DFT results

## monoclinic tantalum diselenide [C2/m, monoclinic]
optB88-vdW results
conventional cell volume (18 atoms): 411.4 Å³

## rhombohedral InSbSe3 [R3m, rhombohedral]
LDA results
conventional cell volume (hexagonal axes): 371.8 Å³
number of atoms in the cell: 15

## hexagonal Hg2WMoN4 [P-6m2, hexagonal]
PBEsol results
conventional cell volume: 100.6 Å³
number of formula units Z: 1

## ZnMgO2 [Pmmn]
PBEsol results
conventional cell volume (8 atoms): 76.38 Å³

## monoclinic Cd4SeO3 [Cm, monoclinic]
r2SCAN results
conventional cell volume: 280.6 Å³
number of formula units Z: 2

## Ba2TiMnO6 [Fm-3m]
PBEsol results
remark: not the ground state
conventional cell volume: 481.1 Å³
number of formula units Z: 4
volume per atom: 12.03 Å³

## tetragonal RhSbS4 [I41md, tetragonal]
r2SCAN results
conventional cell volume: 487.9 Å³
number of formula units Z: 4

## trigonal HgBi2 [P-3m1, trigonal]
r²SCAN+rVV10 results
conventional cell volume: 96.18 Å³
number of atoms in the cell: 3

## trigonal LiCeCo2P2 [P-3m1, trigonal]
r2SCAN results
conventional cell volume (6 atoms): 83.46 Å³

## orthorhombic GaAl2N3 [Imm2, orthorhombic]
r2SCAN results
conventional cell volume (12 atoms): 128.9 Å³

## hexagonal BaAlBO3F2 [P-62c, hexagonal]
SevenNet-0 (machine-learned potential) results
conventional cell volume: 203.0 Å³
number of atoms in the cell: 16
volume per atom: 12.69 Å³

## hexagonal Zr3Au3Cu2 [P-62m, hexagonal]
PET-OMAD-S (machine-learned potential) results
conventional cell volume (8 atoms): 139.5 Å³

## monoclinic InW2N5 [P2/m, monoclinic]
r2SCAN results
conventional cell volume: 125.7 Å³
number of atoms in the cell: 8

## Ni3Sn2Sb2 [Cm]
PBEsol results
conventional cell volume: 248.7 Å³
number of atoms in the cell: 14
volume per atom: 17.77 Å³

## Rh2AgSn [Fm-3m]
r²SCAN-L results
conventional cell volume: 259.4 Å³
number of atoms in the cell: 16

## Si6Ge3CSn2 [P1]
PET-OMat-S (machine-learned potential) results
conventional cell volume: 253.2 Å³
number of formula units Z: 1